Compound & Symmetry & Method & Net magnetic moment [μB per formula unit] \\
\hline
Rb2LiAlH6 & Fm-3m & r2SCAN+rVV10 & 0.00 \\
beta-FeB & Pnma & optB86b-vdW & 1.15 \\